Computed values

compound, space group, functional, mean Bader charge (Mg) [e], mean Bader charge (Ni) [e], mean Bader charge (Pd) [e], mean Bader charge (Ge) [e]
PdNiMg2Ge2, Ibam, r2SCAN meta-GGA, 1.59, -0.40, -0.90, -0.94